First-principles data

Crystal, Symmetry, Method, Remark, Result
CoZrGe2, "P4/nmm, No. 129", r²SCAN+rVV10, -, unit-cell volume 126.8 Å³; number of atoms in the cell 8; volume per atom 15.85 Å³
Rh6NbHf3Y2, "I4mm, No. 107", r²SCAN, -, unit-cell volume 434.8 Å³; number of atoms in the cell 24
Ni3La2Si2, "C2/m, No. 12", r²SCAN+rVV10, -, unit-cell volume (Z = 2) 246.9 Å³
CdPb3Se2Te2, "R-3m, No. 166", r²SCAN, -, unit-cell volume (hexagonal axes) 726.0 Å³; number of formula units Z 3; volume per atom 30.25 Å³
alpha-trizinc diphosphide, -, LAK, -, unit-cell volume (40 atoms) 758.4 Å³
HfSe2 (hafnium(IV) selenide), "P-3m1, No. 164", HSE06+D3, -, unit-cell volume (Z = 1) 71.10 Å³
NbWSe4, P-6m2, vdW-DF-cx, -, unit-cell volume (Z = 1) 124.7 Å³
Ag5Y4Ca, "P4/mmm, No. 123", r²SCAN, -, unit-cell volume 240.9 Å³; number of atoms in the cell 10; volume per atom 24.09 Å³
AuCoHf2, "P2_1/m, No. 11", r²SCAN, -, unit-cell volume 141.3 Å³; number of formula units Z 2; volume per atom 17.66 Å³
Ba (barium metal), "Im-3m, No. 229", PBEsol, -, unit-cell volume 116.2 Å³; number of atoms in the cell 2; volume per atom 58.08 Å³
stibnite (antimony(III) sulfide), "Pnma, No. 62", r²SCAN+rVV10, -, unit-cell volume (Z = 4) 523.0 Å³
W3NbTa2C5, "P1, No. 1", PBEsol, -, unit-cell volume (11 atoms) 125.5 Å³; volume per atom 11.41 Å³
BeCo2Fe, "Fm-3m, No. 225", OFR2, -, unit-cell volume (Z = 4) 158.9 Å³
NiCo3Cr, "Cm, No. 8", HSE12s, doubtful: it relaxed to a cell whose proportions differ from the given one's by over 8%, unit-cell volume 136.7 Å³; number of atoms in the cell 10
In2SeS, "Cm, No. 8", PBE+D3(BJ), -, unit-cell volume 222.1 Å³; number of formula units Z 2
LiNbO3-type ZnSnO3, R3c, MACE-MPA-0 (machine-learned potential), -, unit-cell volume (hexagonal axes) 351.2 Å³; number of atoms in the cell 30
TiC (titanium monocarbide), "P6_3mc, No. 186", PBE, -, unit-cell volume 95.59 Å³; number of formula units Z 4; volume per atom 11.95 Å³
SnS2 (tin(IV) sulfide), "I-42d, No. 122", r²SCAN, -, unit-cell volume 345.7 Å³; number of atoms in the cell 12
breithauptite (nickel monoantimonide), -, PBE, -, unit-cell volume 70.17 Å³; number of atoms in the cell 4
ZnAu, "P4/nmm, No. 129", SG4, -, unit-cell volume 62.63 Å³; number of atoms in the cell 4; volume per atom 15.66 Å³
NiCsI3, "P6_3/mmc, No. 194", r²SCAN+rVV10, not the ground state, unit-cell volume (10 atoms) 368.6 Å³
rock-salt titanium mononitride, "Fm-3m, No. 225", PET-OMAD-S (machine-learned potential), -, unit-cell volume (Z = 4) 74.24 Å³; volume per atom 9.280 Å³
In4As3Sb, "P-4m2, No. 115", r²SCAN, -, unit-cell volume (8 atoms) 241.1 Å³; volume per atom 30.14 Å³
Pb2HfGeO8, "Imm2, No. 44", PET-OMat-S+D3(BJ) (machine-learned potential), -, unit-cell volume 303.8 Å³; number of atoms in the cell 24